First-principles data

We ran GGA-PBEsol on FeCoNi₂B₂ in #8 and found that its mean density of states in a window of roughly ±0.4 eV centred on E_F is 0.928 states/eV per atom, its spin polarization around the Fermi energy is -40.99 % and its maximum spin magnetic moment on a single atom is 1.811 μ_B.

We ran r2SCAN meta-GGA on Ni₂Pt in #63 and found that its net spin moment is 0.66 μB/atom.

When ZnAs2 (P21/c) is measured, the bulk modulus is 56 GPa. We ran r2SCAN+rVV10 on ZnAs₂ in #98 and found that its incompressibility is 57 GPa.

We ran HSE06 + spin-orbit coupling on electrons in Ag2Ga2TeS3 in C2 and found that its thermopower S with 1e+18 carriers/cm³ at 600 K is -358 μV K⁻¹, its thermopower S with 1e+19 carriers/cm³ at 600 K is -174 μV K⁻¹ and its thermopower S with 1e+20 carriers/cm³ at 600 K is -54 μV K⁻¹.

We ran r2SCAN meta-GGA on Zr₄CoZn in #124 and found that its plasma frequency is 2.73 eV, its v_F,rms is 2.05 ×10⁵ m/s, its ρλ is 14.9 ×10⁻¹⁶ Ω m², its minimum plasma frequency is 2.61 eV, its largest intraband plasma frequency is 2.95 eV and its ρλ product along the best axis is 12.4 ×10⁻¹⁶ Ω m².

When CsTe₄ in #14 is calculated with r2SCAN meta-GGA, the Debye sound velocity is 1.26 km s⁻¹, the longitudinal sound velocity along the fastest direction is 2.52 km s⁻¹, the speed of the slowest acoustic mode in its slowest direction is 0.77 km s⁻¹, the polycrystalline specific acoustic impedance ρv_L is 10.6 MRayl and the Cahill minimum thermal conductivity κ_min at 300 K is 0.20 W/(m K).

When Ba₂Ga₆O₁₁ in #58 is calculated with r2SCAN meta-GGA, the Ba 5p PDOS per atom integrated over occupied states is 5.9, the centre of gravity of the occupied Ba 5p states with respect to the top of the valence band is -10.42 eV, the Ga 4s PDOS per atom integrated over occupied states is 0.5, the centre of gravity of the occupied Ga 4s states with respect to the top of the valence band is -5.43 eV, the Ga 4p PDOS per atom integrated over occupied states is 0.8 and the centre of gravity of the occupied Ga 4p states with respect to the top of the valence band is -3.18 eV.

When the (101) surface plane of LaIr₂Ga₂ in #139 (terminated by a half layer of La, with Ir beneath) is calculated with r2SCAN meta-GGA, the outward relaxation of surface La atoms relative to the slab center is -0.27 Å.